Simulation summary

r²SCAN+U run on PuBrF in P4/nmm, No. 129 finished: average Bader charge of Pu = 1.61 e, average Bader charge of Br = -0.77 e, average Bader charge of F = -0.84 e
r²SCAN+rVV10 run on K₃SbTe₃ in P2₁3, No. 198 finished: average Bader charge of K = 0.79 e, average Bader charge of Sb = 0.46 e, average Bader charge of Te = -0.95 e
r2SCAN meta-GGA run on IrCo₂Si in F-43m, No. 216 finished: average Bader charge of Co = 0.26 e, average Bader charge of Ir = -1.41 e, average Bader charge of Si = 0.88 e
r²SCAN+rVV10 run on Pb₂AgKI₆ in R3, No. 146 finished: average Bader charge of K = 0.82 e, average Bader charge of Ag = 0.42 e, average Bader charge of Pb = 1.02 e, average Bader charge of I = -0.55 e
r2SCAN meta-GGA run on Ga₂Pd₂LaBa in P-3m1, No. 164 finished: average Bader charge of Ba = 1.22 e, average Bader charge of La = 1.50 e, average Bader charge of Pd = -1.13 e, average Bader charge of Ga = -0.23 e
r2SCAN meta-GGA run on Ir₂FeV in P4/mmm, No. 123 finished: average Bader charge of V = 1.29 e, average Bader charge of Fe = 0.54 e, average Bader charge of Ir = -0.91 e
r²SCAN+rVV10 run on RuAu₂Br₆ in C2/c, No. 15 finished: average Bader charge of Au = 0.23 e, average Bader charge of Ru = 1.02 e, average Bader charge of Br = -0.25 e
r2SCAN meta-GGA run on scandium(III) selenide in C2/c, No. 15 finished: average Bader charge of Sc = 1.80 e, average Bader charge of Se = -1.20 e
r2SCAN meta-GGA run on Eu₅O₁₀Se₂Br₃ in C2/m, No. 12 finished: average Bader charge of Eu = 2.08 e, average Bader charge of Se = 2.10 e, average Bader charge of Br = -0.72 e, average Bader charge of O = -1.25 e
r2SCAN meta-GGA run on TiTaMnRu in P4mm finished: average Bader charge of Ti = 1.35 e, average Bader charge of Ta = 0.93 e, average Bader charge of Mn = -0.86 e, average Bader charge of Ru = -1.42 e
r2SCAN meta-GGA run on InAu₂Mg₇ in I4/mmm, No. 139 finished: average Bader charge of Mg = 1.44 e, average Bader charge of Au = -3.49 e, average Bader charge of In = -3.09 e
r2SCAN meta-GGA run on Ga₆ZnSr₅S₁₅ in Ama2, No. 40 finished: average Bader charge of Sr = 1.59 e, average Bader charge of Zn = 0.97 e, average Bader charge of Ga = 1.30 e, average Bader charge of S = -1.11 e
r2SCAN meta-GGA run on Ag₉Pd₂Sr₃ in Immm, No. 71 finished: average Bader charge of Sr = 1.41 e, average Bader charge of Pd = -0.53 e, average Bader charge of Ag = -0.35 e
r2SCAN meta-GGA run on LiBa3PtO6 in R-3c finished: average Bader charge of Li = 0.91 e, average Bader charge of Ba = 1.55 e, average Bader charge of Pt = 1.67 e, average Bader charge of O = -1.20 e
r2SCAN meta-GGA run on BiGaRh₂Nb₂ in I-42d, No. 122 finished: average Bader charge of Nb = 1.30 e, average Bader charge of Rh = -1.29 e, average Bader charge of Ga = 0.12 e, average Bader charge of Bi = -0.15 e
r²SCAN+rVV10 run on ZrCe₂Rb₂Se₆ in C2/m, No. 12 finished: average Bader charge of Rb = 0.81 e, average Bader charge of Ce = 1.80 e, average Bader charge of Zr = 2.09 e, average Bader charge of Se = -1.22 e
r²SCAN+U run on VYO₃ in C2/c, No. 15 finished: average Bader charge of Y = 2.22 e, average Bader charge of V = 1.93 e, average Bader charge of O = -1.38 e
r2SCAN meta-GGA run on Pt₃ScLa₂Si₄ in P-4m2, No. 115 finished: average Bader charge of La = 1.59 e, average Bader charge of Sc = 1.53 e, average Bader charge of Pt = -1.80 e, average Bader charge of Si = 0.17 e
r2SCAN meta-GGA run on Pt₄PdLa₂Sb₃ in P-4m2, No. 115 finished: average Bader charge of La = 1.68 e, average Bader charge of Pd = -0.30 e, average Bader charge of Pt = -1.02 e, average Bader charge of Sb = 0.34 e
r²SCAN+rVV10 run on PdC₁₀N₂H₁₀Cl₄ in C2/m, No. 12 finished: average Bader charge of N = -1.36 e, average Bader charge of H = 0.22 e, average Bader charge of Pd = 0.65 e, average Bader charge of C = 0.22 e, average Bader charge of Cl = -0.57 e
r2SCAN meta-GGA run on Ga₂MgSiN₄ in I-42m, No. 121 finished: average Bader charge of Mg = 1.70 e, average Bader charge of Ga = 1.63 e, average Bader charge of Si = 3.16 e, average Bader charge of N = -2.03 e
r2SCAN meta-GGA run on Al₂CuPd₃Hf₂ in P3m1, No. 156 finished: average Bader charge of Hf = 1.79 e, average Bader charge of Pd = -1.90 e, average Bader charge of Cu = -1.04 e, average Bader charge of Al = 1.58 e
r²SCAN+rVV10 run on C₆H₈Cl₂N₄S₂ in P2₁/c, No. 14 finished: average Bader charge of C = 0.45 e, average Bader charge of H = 0.41 e, average Bader charge of N = -1.33 e, average Bader charge of S = 0.42 e, average Bader charge of Cl = -0.76 e
r²SCAN+rVV10 run on RbLiPb2Cl6 in R3 finished: average Bader charge of Rb = 0.86 e, average Bader charge of Li = 0.92 e, average Bader charge of Pb = 1.33 e, average Bader charge of Cl = -0.74 e